Formula, Space group, Functional, Result
In3Mg4Pd2, "C2/m, #12", r²SCAN, mean Mg Bader volume 7.1 Å³; mean Pd Bader volume 30.2 Å³; mean In Bader volume 30.8 Å³
HfNbSi, "I4/mmm, #139", r²SCAN, mean Hf Bader volume 15.3 Å³; mean Nb Bader volume 15.9 Å³; mean Si Bader volume 21.9 Å³
GeHfS, "P4/nmm, #129", r²SCAN, mean Hf Bader volume 13.0 Å³; mean Ge Bader volume 18.1 Å³; mean S Bader volume 21.0 Å³
Ga8Mg2Rh, "P4/mmm, #123", r²SCAN, mean Mg Bader volume 6.1 Å³; mean Rh Bader volume 19.6 Å³; mean Ga Bader volume 19.8 Å³
Fe2O5Te, "P2_1/c, #14", r²SCAN+U, mean Fe Bader volume 7.7 Å³; mean Te Bader volume 18.2 Å³; mean O Bader volume 13.4 Å³
LaAu, Cmcm, r²SCAN, mean La Bader volume 23.7 Å³; mean Au Bader volume 31.8 Å³
CuNi2PdSc4, "R-3m, #166", r²SCAN, mean Sc Bader volume 11.0 Å³; mean Ni Bader volume 21.2 Å³; mean Pd Bader volume 24.7 Å³; mean Cu Bader volume 20.8 Å³
La2Pd4Zn3, "Cmce, #64", r²SCAN, mean La Bader volume 21.2 Å³; mean Pd Bader volume 20.9 Å³; mean Zn Bader volume 14.7 Å³